DFT results

formula	system	theory	wave-like tunneling fraction of the lattice thermal conductivity at 300 K from the Boltzmann transport equation in r2SCAN with the mass of one element altered [%]	Γ_4ph/Γ_total of heat-carrying phonons at 300 K (r2SCAN, BTE, mass of one element changed) [%]	phonon MFP at 50% κ_L accumulation at 300 K from the r2SCAN BTE with the atomic mass of one element modified [nm]	κ_ph,a (300 K, r2SCAN BTE, modified mass for one atomic species) [W m⁻¹ K⁻¹]	b-direction κ_ph at 300 K from the Peierls–Boltzmann equation at the r²SCAN level, with one element assigned a different atomic mass [W m⁻¹ K⁻¹]	phonon thermal conductivity in the c direction at 300 K from the BTE with r2SCAN force constants and one element assigned a different mass [W m⁻¹ K⁻¹]
double perovskite Ca2ScSbO6	temperature: 300, mass of: Sc, mass: 114.8	Boltzmann equation in r²SCAN, with Sc's mass set to 114.8	7.62	8.4	41.1	6.12	6.03	6.17